{"compound": "SnGe6C", "space_group": "R3m", "method": "DFT (r2SCAN)", "lowest optical phonon at the zone centre (negative if imaginary) [cm⁻¹]": 52.59}
{"compound": "PbNa2GeSe4", "space_group": "Cm", "system": "ε_biax = +2.25% in the (010) plane", "method": "DFT (PBEsol)", "lowest optical phonon at the zone centre (negative if imaginary) [cm⁻¹]": 14.00}
{"compound": "HfCuLiBr6", "space_group": "R3", "system": "shear strain of +1.5% between the [1-100] and [0001] directions", "method": "r2SCAN+D3(BJ)", "lowest optical phonon at the zone centre (negative if imaginary) [cm⁻¹]": 49.32}
{"compound": "TiHf3CN2", "space_group": "I4mm", "method": "MACE-MPA-0 (machine-learned potential)", "lowest optical phonon at the zone centre (negative if imaginary) [cm⁻¹]": 124.4}